[r2SCAN+U] NaInUCl6 in P-31c: total magnetic moment per atom = 0.2 μB/atom
[DD-r2SCANH with spin-orbit coupling] 6H-ZnBa3Sb2O9: bandgap difference (lowest direct − fundamental, DD-r2SCANH) = 0.00 eV
[HSE12s] Ta3B2 in P4/mbm, #127, Fe_Ta (12-fold site), 1 in 18: N(E) within ~0.4 eV of EF = 0.228 states/eV per atom, DOS spin polarization near EF = -0.07 %, net spin magnetic moment per cell = 2.674 Bohr magnetons, max. atomic spin moment ms = 3.345 Bohr magnetons
[r2SCAN] ScSe2 in C2/m: Pugh's ductility index (B/G) = 1.59, longitudinal sound velocity = 4.22 km/s, transverse acoustic velocity = 2.47 km/s, Debye sound velocity vD = 2.74 km/s, θD = 281 K, lower limit of lattice thermal conductivity = 0.60 W/(m K)
[r2SCAN] AlNaPH(0001) surface in P63mc, #186: surface energy per unit area = 0.5 J/m2
[r2SCAN] PtPd5Ti6 in Immm, #71: total magnetic moment per atom = 0.0 μB/atom
[HISS] Zr4PdZn in P4/mmm: calculated energy band gap = 0.0 eV
[r2SCAN] amorphous Si–B–C–N (5 at.% Si, 51 at.% B, 29 at.% C and 15 at.% N, 2.797 g/cm3) (remark: a learned potential made the glass): static dielectric constant ε0 = 11.8
[r2SCAN+rVV10] InCd2CsCl6 in Cmcm, #63: electric field gradient (EFG) Vzz at indium nuclei = -1.41 ×10²¹ V/m², ηQ(In) = 0.86, modulus of the indium nuclear quadrupole coupling e²Qq/h = 26.3 MHz, position of the highest-frequency peak in the indium NQR spectrum = 4.11 MHz
[r2SCAN shifted to the HSE06 gap] BaWTeO5F2 in P21/c: refractive index extrapolated to infinite wavelength = 1.94, optical permittivity ε_opt = 3.78, refractive index at 589 nm = 1.99, Δn (long-wavelength limit) = 0.114, optical birefringence at 589 nm = 0.135, V-number = 27
[r2SCAN] Au6La2Si3 in P-62m, #189: D(EF) = 0.41 per eV per atom
[r2SCAN+SOC] Co2SrP2N in I4/mmm, #139: m_orb(Co) for M ∥ a = 0.001 Bohr magnetons
[r2SCAN+rVV10 shifted to the HSE06 gap] C30H28CuN8O6S2 in P-1, #2: refractive index extrapolated to infinite wavelength = 1.81, optical permittivity ε_opt = 3.27, refractive index at 589 nm = 1.87, Δn (long-wavelength limit) = 0.347, optical birefringence at 589 nm = 0.403, direct absorption onset at α = 1 μm⁻¹ = 2.89 eV
[HSE06] MgGa2S3Te in P1: calculated energy band gap = 3.1 eV
[r2SCAN] diamond cubic Si in Fd-3m, Au on Si's site next to interstitial H: pairing energy (energy cost of separating the pair) for Au_Si× + H_i• -> (Au_Si–H_i)• = 0.80 eV, pairing energy (energy cost of separating the pair) for Au_Si′ + H_i• -> (Au_Si–H_i)× = 1.25 eV, pairing energy (energy cost of separating the pair) for Au_Si× + H_i′ -> (Au_Si–H_i)′ = 1.40 eV, pairing energy (energy cost of separating the pair) for Au_Si′ + H_i′ -> (Au_Si–H_i)′′ = 1.11 eV
[r2SCAN] NbZr2C3 in P-3m1, #164: minimum over directions of the r2SCAN phonon-limited resistivity ρ at 300 K = 27.76 μΩ-cm, ratio of the largest to the smallest principal resistivity calculated with r2SCAN = 1.10, r2SCAN electron-phonon resistivity at 77 K in the Ziman approximation = 2.82 μΩ-cm, temperature coefficient of resistivity (TCR) due to electron-phonon scattering at 300 K = 0.450 % per K, r2SCAN Drude scattering time τ at 300 K = 7.6 fs, r2SCAN plasma frequency = 4.68 eV